Q: What does DFT-HSE06 give for SrLaAuGe (F-43m)?
A: The calculated band gap is 0.0 eV.